Calculations on Fe₅Ni₆Ir (Immm) with DFT (r2SCAN) yield a DOS(EF) of 0.59 per eV per atom.
Calculations on AuGe₃Te₄ (Imm2) with r2SCAN+rVV10 yield a DOS(EF) of 0.30 per eV per atom.
Calculations on AuInGa2 (R3m) with DFT (r2SCAN) yield a DOS(EF) of 0.32 per eV per atom.
With DFT (r2SCAN), we obtain for MnPd₇As₂ (I4/mmm) a DOS(EF) of 0.36 per eV per atom.
With DFT (r2SCAN), we obtain for Zn₅In (Cmmm) a DOS(EF) of 0.30 per eV per atom.
Calculations on CuSbSe (P2₁3) with DFT (r2SCAN) yield a DOS(EF) of 0.53 per eV per atom.
Calculations on Co₃Al (Fm3̄m) with DFT (r2SCAN) yield a DOS(EF) of 0.71 per eV per atom.
Calculations on BaAu₆Sn₄ (P6̄) with DFT (r2SCAN) yield a DOS(EF) of 0.30 per eV per atom.